First-principles data

crystal; space group; case; functional; remark; result
Ga3PBiSb; P3m1; -; DFT-LDA; -; average volume per atom 25.9 Å³ per atom
melilite-type Ba2MnGe2O7; -; at 300 K; r²SCAN+U; -; "phonon thermal conductivity in the a direction inside one 100 nm grain 1.4 W/mK; intragrain lattice thermal conductivity along b for a grain size of 100 nm 1.4 W/mK; phonon thermal conductivity in the c direction inside one 100 nm grain 1.2 W/mK"
CsPbCl3; R-3c; on the lattice of CsPbBr3; HSE; -; calculated direct band gap 3.367 eV
Ag4S2F; Cmcm; -; r²SCAN; -; density of states at the Fermi level 0.23 per eV per atom
CaMgCu; Pbcm, orthorhombic; neutral Ca self-interstitial, 24-atom cell; r²SCAN+D3(BJ)-ATM; -; density of electronic states g(E) within roughly 0.4 eV on either side of the Fermi level 0.492 states/eV per atom
D022 TaGa3; -; -; r²SCAN; -; calculated band-gap energy 0.00 eV
Cs2RbBi2NbV2O12; C2/c, monoclinic; temperature: 300; Boltzmann equation in r²SCAN; -; "direction-averaged lattice contribution to the thermal conductivity at room temperature from Boltzmann transport theory at the r2SCAN level 0.88 W/mK; smallest eigenvalue of the κ_L tensor at room temperature (r2SCAN-BTE) 0.75 W/mK; anisotropy factor κ_lat(max)/κ_lat(min) at room temperature from the BTE with the r2SCAN meta-GGA 1.49; r2SCAN BTE mode-averaged phonon linewidth normalized by frequency at room temperature 4.70 %; Wigner coherence term as a fraction of the total lattice thermal conductivity at room temperature (r2SCAN, Boltzmann transport) 41.63 %"
CaYIr4Ge4; P4/mmm, tetragonal; -; r²SCAN; -; incompressibility 148 GPa
Y6PtSb2; P-62m; -; r²SCAN+rVV10; -; "bare plasma frequency ω_pl 2.18 eV; Fermi velocity v_F (rms) 2.93 ×10⁵ m/s; product of electrical resistivity ρ and carrier mean free path λ 32.9 ×10⁻¹⁶ Ω m²; smallest intraband plasma frequency 1.32 eV; ω_p,max 3.29 eV; resistivity scaling figure of merit ρλ for the best axis 15.6 ×10⁻¹⁶ Ω m²"
ScPd6Sb; P4/mmm; -; PBEsol + SOC; -; "a-axis plasma energy 3.1 eV; c-axis plasma frequency 2.9 eV"
tetragonal HfH2 (112)/trigonal AlPO4 (0001) interface; -; -; r²SCAN+rVV10 with HSE06 band edges; this method failed a lab check: a barrier's change between two metals on one substrate; "electron barrier height 2.81 eV; hole barrier height 5.03 eV"
MgPbP2; I-42d, tetragonal; -; PET-OMat-S+D3(BJ) (machine-learned potential); -; E_f -0.06 eV/atom
Cs2FeH4; I4/mmm, tetragonal; -; r²SCAN; doubtful: it includes the strain energy of another functional's geometry; E_f -0.07 eV/atom
silver(I) tellurate; Fddd, orthorhombic; -; r²SCAN; -; "principal component of the electric field gradient at the silver site 10.7 ×10²¹ V/m²; η_Q(Ag) 0.57; principal component of the electric field gradient at the tellurium site -0.91 ×10²¹ V/m²; η_Q(Te) 0.95; principal component of the electric field gradient at the oxygen site 14.4 ×10²¹ V/m²; η_Q(O) 0.22"
yttrium molybdate; Pba2, orthorhombic; -; r²SCAN; -; "Fröhlich coupling constant α for electrons 4.78; e⁻ polaron binding energy 290 meV; electron-polaron mass m_pol 8.7 m₀; average LO phonon energy 57 meV"
La3SbO7; Cmcm, orthorhombic; (100) surface, terminated by La over 3 O; r²SCAN; -; direction-averaged surface stress (tensile positive) -0.1 N/m